Simulation summary

orthorhombic potassium calcium trifluoride [Pnma, no. 62], neodymium atom occupying a calcium lattice site (NdCa); r2SCAN with HSE06 band edges; emission FWHM at room temperature for hole capture in charge state 0: 0.80 eV
Sc3Hf2TaCo6 [Cmmm]; HSE06; E_form: -0.5 eV/atom